Crystal  Symmetry  Method  Remark  Result
Al8Ca3Sr  R3m, no. 160  DFT-r2SCAN  -  cell volume V (hexagonal axes) 784.1 Å³; number of formula units Z 3
Ru2CdP  Cmcm, no. 63  DFT-r2SCAN  -  unit cell volume 244.8 Å³; number of formula units Z 4
Zn8Ni4Mg  I4/mmm, no. 139  DFT-r2SCAN  -  cell volume V 348.4 Å³; number of formula units Z 2
HfCdMg2  P4/mmm  DFT-r2SCAN  -  volume of the unit cell 83.52 Å³; number of formula units Z 1
SnZrSr2O6  Pmm2, no. 25  SevenNet-l3i5 (machine-learned potential)  -  unit-cell volume 143.8 Å³; number of formula units Z 1
RhKS2  R3m, no. 160  DFT-PBEsol  -  cell volume (hexagonal axes) 234.7 Å³; number of formula units Z 3
In3YLa2S6  C2/m, no. 12  PET-OMat-S (machine-learned potential)  -  volume of the unit cell (Z = 2) 675.6 Å³
Rb3FrI4  Cmmm, no. 65  DFT-PBEsol  -  cell volume (Z = 2) 818.6 Å³; volume per atom 51.16 Å³
K2TiSe3  Cmc21  DFT-PBE  -  volume of the unit cell (24 atoms) 746.4 Å³
YSH  P6_3/mmc, no. 194  DFT-HSE06  -  conventional cell volume 90.08 Å³; number of atoms in the cell 6
ReK2F6  P-3m1, no. 164  DFT-PBEsol  -  conventional cell volume 134.3 Å³; number of atoms in the cell 9; volume per atom 14.93 Å³
NbTi4N5  I4/m, no. 87  GFN1-xTB (tight binding)  -  unit cell volume 171.0 Å³; number of atoms in the cell 20
Hf2CO  R-3m, no. 166  MACE-MPA-0 (machine-learned potential)  -  conventional cell volume (hexagonal axes, 12 atoms) 146.3 Å³
Ag  Fm-3m  DFT-PBE  -  unit cell volume (4 atoms) 71.18 Å³; volume per atom 17.80 Å³
Pd2F5  P-1, no. 2  DFT-r2SCAN  -  cell volume V (14 atoms) 186.2 Å³
TaCu2LiSe4  P-42m, no. 111  r2SCAN+rVV10  -  volume of the unit cell 193.0 Å³; number of formula units Z 1
BaCeO3  Pnma  DFT-HSE06  -  cell volume V (20 atoms) 338.2 Å³
CuNiP2  P-3m1, no. 164  DFT-r2SCAN  -  volume of the unit cell 53.04 Å³; number of atoms in the cell 4
RhThGe  P-62m, no. 189  DFT-r2SCAN  -  volume of the conventional unit cell (9 atoms) 183.2 Å³
Ag4In3Sn3  P3m1  DFT-r2SCAN  -  unit cell volume 239.0 Å³; number of formula units Z 1
AlCr2C MAX phase  P6_3/mmc, no. 194  r2SCAN+D4  -  cell volume (8 atoms) 89.20 Å³
W2TiN5  Cmcm, no. 63  DFT-r2SCAN  -  unit cell volume 380.2 Å³; number of atoms in the cell 32; volume per atom 11.88 Å³
Ru3MoTaTi  P3m1, no. 156  PET-MAD-S 1.6 (machine-learned potential)  -  unit cell volume (6 atoms) 90.48 Å³; volume per atom 15.08 Å³
α-Li3BN2  -  DFT-HSE06  -  unit cell volume 110.6 Å³; number of atoms in the cell 12
SiGe5N8  Pm  PET-OMat-S (machine-learned potential)  -  conventional cell volume 172.7 Å³; number of formula units Z 1
Al4MgCa  F-43m, no. 216  MACE-MPA-0 (machine-learned potential)  -  volume of the conventional unit cell (Z = 4) 482.0 Å³
CdZn2Li3Rb3S6  F222, no. 22  DFT-r2SCAN  -  volume of the conventional unit cell (60 atoms) 1351 Å³; volume per atom 22.52 Å³
TiZrO4  P-4m2  DFT-PBEsol  -  unit cell volume 62.42 Å³; number of formula units Z 1
BeO  P4_2/mnm, no. 136  r2SCAN+D3(BJ)-ATM  -  unit cell volume 56.50 Å³; number of formula units Z 4; volume per atom 7.063 Å³
CaLiHGeO4  P2_1, no. 4  MACE-MPA-0+D3(BJ) (machine-learned potential)  -  conventional cell volume (16 atoms) 184.6 Å³
ZnMgBa6Se8  R32, no. 155  DFT-PBEsol  -  cell volume V (hexagonal axes, 48 atoms) 1520 Å³
Fe  Fm-3m, no. 225  revPBE  doubtful  volume of the unit cell (4 atoms) 41.31 Å³; volume per atom 10.33 Å³